crystal & symmetry & functional & VLT (10 nm film) [%] & width of the hyperbolic frequency range [eV] & interband ε$_2$ averaged over 800–2500 nm \\
\hline
AuCuGe$_2$Y & I$\bar{4}$m2 & r2SCAN & 31 & 0.08 & 33 \\
Au$_2$BaCaSr & C2/m & r2SCAN & 52 & 0.00 & 33 \\
Cl$_3$H$_2$Zr & P6$_3$/mmc & r²SCAN+rVV10 & 98 & 1.95 & 0.16 \\
Bi$_3$Te$_4$ & Cmmm & r²SCAN+rVV10 & 14 & 0.00 & 8.9 \\
B$_2$CsPt$_2$ & C2/m & r2SCAN & 80 & 1.00 & 0.09 \\